Calculated properties

Within PET-OMat-S+D3(BJ) (machine-learned potential), orthorhombic BaSi2 [Pnma] is found to have a volume of the conventional unit cell (Z = 8) of 677.2 Å³. Within PBEsol, Fe5RhNi2 [I4/mmm] is found to have a volume of the conventional unit cell of 181.7 Å³, a number of atoms in the cell of 16 and a volume per atom of 11.36 Å³. Within r²SCAN, Gd2CI [R-3m] is found to have a volume of the conventional unit cell (hexagonal axes, 12 atoms) of 285.2 Å³. Within r2SCANh+SOC, NaSrZnAs [Imm2] is found to have a volume of the conventional unit cell of 201.4 Å³ and a number of atoms in the cell of 8. Within PBEsol, C2GeSi2 [R-3m] is found to have a volume of the conventional unit cell (hexagonal axes) of 400.5 Å³ and a number of atoms in the cell of 30. Sr2RhPdIn4 [Amm2] was studied in r²SCAN, where its volume of the conventional unit cell equals 390.4 Å³ and its number of atoms in the cell equals 16. B2 MgAg [Pm-3m] was studied in r²SCAN, where its volume of the conventional unit cell (2 atoms) equals 35.93 Å³. Ru5CoAl6 [Cmmm] was studied in PBEsol, where its volume of the conventional unit cell equals 309.6 Å³ and its number of formula units Z equals 2. Li2MnFeAs2O8 [Pmc2_1] was studied in PBE (remark: not the ground state), where its volume of the conventional unit cell (Z = 2) equals 328.6 Å³. Within r2SCAN+rVV10, KAgO2 [Cmcm] is found to have a volume of the conventional unit cell (Z = 4) of 285.8 Å³. Ga6PAs3Sb2 [Pmm2] was studied in PET-MAD-S 1.6+D3(BJ) (machine-learned potential), where its volume of the conventional unit cell equals 286.6 Å³ and its number of formula units Z equals 1. Within vdW-DF3-opt1, CdO [Fm-3m] is found to have a volume of the conventional unit cell (8 atoms) of 104.0 Å³.